Simulation summary

r2SCAN meta-GGA gives LaAu2InO4 (P-1, No. 2) a total spin moment per formula unit of 0.00 μB. r2SCAN meta-GGA gives AlTiNbO6 (Cmmm, No. 65) a net magnetic moment of 0.00 μB/formula unit. r2SCAN meta-GGA gives Y2Pt3Cu (P6_3/mmc, No. 194) a total spin moment of 0.00 μB per formula unit. r²SCAN+rVV10 gives Re2Se3S (Imm2, No. 44) a net magnetic moment of 0.00 μB/formula unit.